Computed values

1. K4U3TiO12 (I4/mmm): r²SCAN+U nearest neighbours (Ti–O) 2.01 Å, nearest neighbours (U–O) 2.06 Å, nearest neighbours (K–O) 2.97 Å
2. Ba2PdP3 (P21/c): r²SCAN+rVV10 nearest neighbours (P–P) 2.16 Å, nearest neighbours (Pd–P) 2.36 Å, nearest neighbours (Ba–P) 3.29 Å